Calculated properties

| Crystal | Symmetry | Method | Result |
|---|---|---|---|
| C6H8NNaO5 | Ima2 | r²SCAN+rVV10 | mean Bader charge (Na) 0.90 e; mean Bader charge (C) 0.17 e; mean Bader charge (O) -0.99 e; mean Bader charge (N) 0.26 e; mean Bader charge (H) 0.35 e |
| FeGe2O4 | P4122, #91 | r²SCAN+U | mean Bader charge (Fe) 1.44 e; mean Bader charge (Ge) 1.92 e; mean Bader charge (O) -1.32 e |
| Li3Cu2FeO6 | C2/m, #12 | r²SCAN+U | mean Bader charge (Li) 0.90 e; mean Bader charge (Cu) 1.38 e; mean Bader charge (Fe) 1.88 e; mean Bader charge (O) -1.23 e |
| Ca3Zn2In2 | Cmmm, #65 | r²SCAN | mean Bader charge (Ca) 1.32 e; mean Bader charge (Zn) -0.75 e; mean Bader charge (In) -1.24 e |
| NiIr2 | C2/m, #12 | r²SCAN | mean Bader charge (Ni) 0.30 e; mean Bader charge (Ir) -0.15 e |
| Sr8AlRh3O16 | I-42m, #121 | r²SCAN | mean Bader charge (Sr) 1.59 e; mean Bader charge (Al) 2.59 e; mean Bader charge (Rh) 1.65 e; mean Bader charge (O) -1.27 e |
| BaAgAlSn2 | I-4m2, #119 | r²SCAN | mean Bader charge (Ba) 1.27 e; mean Bader charge (Ag) -0.43 e; mean Bader charge (Al) 0.81 e; mean Bader charge (Sn) -0.82 e |
| Mn3Cr3Te8 | R-3m, #166 | r²SCAN+rVV10 | mean Bader charge (Mn) 0.96 e; mean Bader charge (Cr) 1.03 e; mean Bader charge (Te) -0.75 e |
| Sr6Ag3Fe5O10Se4 | C222 | r²SCAN | mean Bader charge (Ag) 0.21 e; mean Bader charge (Sr) 1.58 e; mean Bader charge (Fe) 1.51 e; mean Bader charge (O) -1.34 e; mean Bader charge (Se) -1.05 e |
| Rb2SbO(OH)5 | P-1, #2 | r²SCAN | mean Bader charge (Rb) 0.87 e; mean Bader charge (Sb) 3.05 e; mean Bader charge (O) -1.30 e; mean Bader charge (H) 0.60 e |
| TaVGeC | P-6m2, #187 | r²SCAN | mean Bader charge (Ta) 1.47 e; mean Bader charge (V) 1.28 e; mean Bader charge (Ge) -0.86 e; mean Bader charge (C) -1.89 e |
| Hf2ZrPt4Sb4 | I-42m, #121 | r²SCAN | mean Bader charge (Hf) 1.83 e; mean Bader charge (Zr) 1.77 e; mean Bader charge (Pt) -1.45 e; mean Bader charge (Sb) 0.09 e |
| Rb2Hg2Te2S | C2/m, #12 | r²SCAN+rVV10 | mean Bader charge (Rb) 0.81 e; mean Bader charge (Hg) 0.25 e; mean Bader charge (Te) -0.56 e; mean Bader charge (S) -1.00 e |
| ordered CaGa0.5Al3.5 | P4mm, #99 | r²SCAN | mean Bader charge (Ca) 1.38 e; mean Bader charge (Ga) -2.21 e |
| BaZn2Ga | Amm2, #38 | r²SCAN | mean Bader charge (Ba) 1.17 e; mean Bader charge (Zn) -0.34 e; mean Bader charge (Ga) -0.49 e |
| C15H17N5S2 | P-1 | r²SCAN+rVV10 | mean Bader charge (C) 0.26 e; mean Bader charge (H) 0.08 e; mean Bader charge (N) -1.10 e; mean Bader charge (S) 0.13 e |
| La3Co7C2 | R-3m, #166 | r²SCAN | mean Bader charge (La) 1.12 e; mean Bader charge (Co) -0.17 e; mean Bader charge (C) -1.09 e |
| CrSnSe2 | R-3m, #166 | r²SCAN | mean Bader charge (Cr) 1.24 e; mean Bader charge (Sn) 0.41 e; mean Bader charge (Se) -0.82 e |
| Rb3BiCl6 | P21/c, #14 | r²SCAN+rVV10 | mean Bader charge (Rb) 0.87 e; mean Bader charge (Bi) 1.77 e; mean Bader charge (Cl) -0.73 e |
| La2IrIn8 | P4/mmm | r²SCAN | mean Bader charge (La) 1.24 e; mean Bader charge (Ir) -1.36 e; mean Bader charge (In) -0.14 e |
| AgIn2Te4 | I-4 | r²SCAN+rVV10 | mean Bader charge (Ag) 0.11 e; mean Bader charge (In) 0.78 e; mean Bader charge (Te) -0.41 e |
| LiHg2IO6 | R-3, #148 | r²SCAN | mean Bader charge (Li) 0.92 e; mean Bader charge (Hg) 1.15 e; mean Bader charge (I) 3.58 e; mean Bader charge (O) -1.13 e |
| Ag2GaS3 | Imm2, #44 | r²SCAN | mean Bader charge (Ag) 0.49 e; mean Bader charge (Ga) 1.31 e; mean Bader charge (S) -0.76 e |
| La6Si2N | P21/c, #14 | r²SCAN | mean Bader charge (La) 0.97 e; mean Bader charge (Si) -2.02 e; mean Bader charge (N) -1.79 e |
| LaCuZn4 | P-6m2, #187 | r²SCAN | mean Bader charge (La) 1.40 e; mean Bader charge (Cu) -0.40 e; mean Bader charge (Zn) -0.25 e |
| La3AgIn2 | P4/mmm | r²SCAN | mean Bader charge (La) 1.21 e; mean Bader charge (Ag) -1.20 e; mean Bader charge (In) -1.21 e |
| Pa3PuN7 | Cmcm, #63 | r²SCAN | mean Bader charge (Pa) 2.63 e; mean Bader charge (Pu) 2.22 e; mean Bader charge (N) -1.44 e |
| La2Ir7 | R-3m, #166 | r²SCAN | mean Bader charge (La) 1.60 e; mean Bader charge (Ir) -0.46 e |
| cubic Laves phase GdRh2 | - | r²SCAN | mean Bader charge (Gd) 1.49 e; mean Bader charge (Rh) -0.74 e |
| MgTi2Ni2 | P4/mbm, #127 | r²SCAN | mean Bader charge (Mg) 1.47 e; mean Bader charge (Ti) 1.18 e; mean Bader charge (Ni) -1.92 e |
| La2GeP | Cmcm | r²SCAN+rVV10 | mean Bader charge (La) 1.50 e; mean Bader charge (Ge) -1.19 e; mean Bader charge (P) -1.82 e |
| Sr2Cu(SeO3)3 | P-1, #2 | r²SCAN | mean Bader charge (Sr) 1.70 e; mean Bader charge (Cu) 1.24 e; mean Bader charge (Se) 2.02 e; mean Bader charge (O) -1.19 e |